First-principles data

monoclinic Ca5ZnO6 in C2/m, neutral calcium vacancy (VCa); r²SCAN+rVV10; total magnetic moment change ΔM upon vacancy formation: 1.98 Bohr magnetons
orthorhombic Rb4AtBr3 in Cmmm; r²SCAN+rVV10; electron density-of-states effective mass: 0.35 m_e; CB effective density of states at room temperature: 5.2e+18 per cm³; gap to the next-higher conduction band: 1.07 eV; hole effective mass: 2.3 m_e; m_h* (DOS): 4.8 m_e; effective density of states in the valence band at room temperature: 2.7e+20 per cm³
rhombohedral Ba2LaTaS6 in R-3; HSE06 hybrid DFT (remark: doubtful); hole effective mass (harmonic mean over directions): 0.468 m_e
tetragonal Ba3Hf2O7 in I4/mmm, barium vacancy (VBa), site 4e at 0 0 0.19; r²SCAN with HSE06 band edges; free-to-bound emission linewidth at room temperature (electron capture in charge state -1): 0.67 eV